cubic AsB (F-43m), start: r²SCAN, carriers: holes by G0W0@r2SCAN -> hole mass mh at the G_0W_0 level (min. over directions) 0.34 m_e, one-shot GW effective mass of holes in the heaviest direction 0.34 m_e, G0W0 hole density-of-states effective mass 0.56 m_e, assured hole DOS mass mdh from single-shot GW 0.56 m_e, p-type Fermi surface complexity factor Nv*K* from G0W0 2.1, assured hole complexity factor (G0W0) 2.1